amorphous Nb₂O₅-Ta₂O₅-TiO₂ (23 mol% TiO₂ and 15.9 mol% Ta₂O₅, balance Nb₂O₅)
functional: r²SCAN+rVV10
remark: a learned potential made the glass
mass density ρ_m: 4.783 g/cc
tensile modulus: 72.475 GPa
cation coordination number (mean): 5.559
average distance between bonded atoms: 1.948 Å
per-atom formation energy: -2.919 eV per atom

FeHf2Si2 (space group P4/mbm)
functional: PBEsol
mass per unit volume: 10.25 g/cc
avg. NN distance r_NN: 2.454 Å
unit cell dimension a: 6.086 Å
cell parameter along the c axis: 4.101 Å
mean bond length between the Hf site and its 15 nearest neighbours: 2.956 Å

AlGa₅Sc (space group P4/mmm, No. 123)
functional: r2SCAN
mass per unit volume: 5.49 g/cc

BiK₂SbS₂Te₂ (space group Pm, No. 6), 1 + 1 superlattice
functional: PBEsol
mass per unit volume: 4.970 g/cc
avg. NN distance r_NN: 2.932 Å
unit cell dimension a: 7.413 Å
lattice parameter b: 4.270 Å
cell parameter along the c axis: 8.089 Å
cell angle beta (conventional cell): 108.1 degrees

W₈Cr₇MnSr₁₆O₄₈ (space group I4/m, No. 87)
functional: r²SCAN+U
mass per unit volume: 6.89 g/cc
formation energy ΔE_cp relative to the most competing phases: 18 meV/atom
total DOS at the Fermi energy: 0.13 per eV per atom

NaFe4In5Mo6O32 (space group P1)
functional: r²SCAN+U
mass per unit volume: 5.63 g/cc
formation energy ΔE_cp relative to the most competing phases: 83 meV/atom
total DOS at the Fermi energy: 0.03 per eV per atom

MgTi3N4 (space group Cmmm)
functional: r2SCAN
mass per unit volume: 4.87 g/cc
formation energy ΔE_cp relative to the most competing phases: -2 meV/atom
E_coh: 6.13 eV per atom
total DOS at the Fermi energy: 0.31 per eV per atom

In₂Pt₃Ba (space group P6/mmm, No. 191)
functional: r2SCAN
mass per unit volume: 11.54 g/cc
E_coh: 4.64 eV per atom
total DOS at the Fermi energy: 0.277 per eV per atom

Zn₂Pt₃Mo (space group P4/mmm, No. 123)
functional: r2SCAN
mass per unit volume: 15.48 g/cc
avg. NN distance r_NN: 2.702 Å
unit cell dimension a: 2.782 Å
cell parameter along the c axis: 11.25 Å
mean bond length between the Mo site and its 12 nearest neighbours: 2.770 Å

PtCo (space group P6₃/mmc, No. 194)
functional: r2SCAN
mass per unit volume: 15.72 g/cc
E_coh: 5.29 eV per atom
total DOS at the Fermi energy: 0.724 per eV per atom
measured: PtCo (P4/mmm): density 15.5 g/cm³ (permanent magnet grade)

AlCoRuTi (space group Pmmm, No. 47)
functional: PBEsol
mass per unit volume: 7.615 g/cc
avg. NN distance r_NN: 2.553 Å
unit cell dimension a: 3.030 Å
lattice parameter b: 4.109 Å
cell parameter along the c axis: 4.113 Å
mean bond length between the Ti site and its 8 nearest neighbours: 2.554 Å

Ru₆Mn₂NbTa₃ (space group I4mm, No. 107)
functional: PBEsol
mass per unit volume: 12.64 g/cc
avg. NN distance r_NN: 2.657 Å
unit cell dimension a: 4.430 Å
cell parameter along the c axis: 18.09 Å
mean nearest-neighbour (NN) distance of tantalum for a coordination number of 14: 2.872 Å
mean nearest-neighbour (NN) distance of niobium for a coordination number of 14: 2.873 Å